Computed values

As1 Bi1 S3 [P2_1/c, monoclinic] | r²SCAN+D4 | total spin moment per formula unit 0.00 μB
Ni2 O8 Pd3 [C2/m, monoclinic] | r²SCAN+U | total spin moment per formula unit 0.00 μB
CuC2N2S2 [P-1] | HSE06 (remark: not the ground state) | total spin moment per formula unit 1.00 μB
MnCu4In [F-43m] | r2SCAN | total spin moment per formula unit 4.23 μB
Fe9 O10 [P-1, triclinic] | r²SCAN+U | total spin moment per formula unit 6.00 μB
Ba1 Ir1 [R-3m, rhombohedral] | LDA | total spin moment per formula unit 0.00 μB
Cs1 Li1 Mn1 Te2 [I-4m2, tetragonal] | PBEsol (remark: not the ground state) | total spin moment per formula unit 5.0 μB
Hf1 O8 Ti1 V1 W1 [P2, monoclinic] | PBEsol (remark: another spin order may be lower) | total spin moment per formula unit 2.73 μB
Al1 Li1 Sb2 Se2 Sr3 [P2/m, monoclinic] | r2SCAN | total spin moment per formula unit 0.00 μB
Cr2 O8 Zr1 [Pmn2_1, orthorhombic] | r2SCAN | total spin moment per formula unit 0.00 μB
Ga1 Pr1 Zn1 [P-6m2, hexagonal] | r2SCAN (remark: 4f moments left out) | total spin moment per formula unit 0.00 μB
Cd1 H6 Mg2 [P4_2/mnm, tetragonal] | HSEsol | total spin moment per formula unit 0.00 μB